Computed values

TiReCo4 in F-43m, cubic; MACE-MPA-0 (machine-learned potential); volume of the conventional unit cell 289.5 Å³; number of atoms in the cell 24; volume per atom 12.06 Å³
ThHS in I4/mmm, tetragonal; r2SCAN+rVV10; conventional cell volume 217.7 Å³; number of formula units Z 4
Ca3ReH7 in P63/mmc, hexagonal; PET-OMat-S (machine-learned potential); unit cell volume 287.6 Å³; number of formula units Z 2; volume per atom 13.07 Å³
Cu2ZnGeSe2S2 in C2; DFT-r2SCAN; unit cell volume 321.1 Å³; number of formula units Z 2
Pt2IrNiSi4 in Pm; SevenNet-0 (machine-learned potential); unit cell volume 115.4 Å³; number of atoms in the cell 8
NaSiBO4 in I-4; DFT-r2SCAN; unit cell volume (Z = 2) 149.4 Å³
Ni3GeO5 in P-1, triclinic; r2SCAN+U; unit cell volume (36 atoms) 354.2 Å³
CaAg8Al4 in I4/mmm, tetragonal; DFT-r2SCAN; volume of the unit cell 461.2 Å³; number of atoms in the cell 26
LaAuGa6 in P4/mmm, tetragonal; DFT-r2SCAN; cell volume V 157.5 Å³; number of atoms in the cell 8
RbK3Zn2Sn2 in Pm, monoclinic; DFT-r2SCAN; volume of the unit cell 292.1 Å³; number of formula units Z 1
BaMgS2 in Pmmn, orthorhombic; DFT-PBEsol; unit cell volume 197.6 Å³; number of formula units Z 2; volume per atom 24.70 Å³
Cs3OH(OH)2·2H2O in Amm2, orthorhombic; DFT-r2SCAN; volume of the unit cell (30 atoms) 399.0 Å³